First-principles data

| crystal | symmetry | system | method | result |
|---|---|---|---|---|
| hafnium niobium vanadium carbide (HfNb2VC4) | I4/mmm, #139 | (100) facet, t_film = 4.4 Å | r2SCAN meta-GGA | work function 3.21 eV |
| Al17P18H3 | R3m | - | derived from HSE06, and from the study of doping limits (r2SCAN, against HSE06's band edges) | span between the two doping limits 0.57 eV |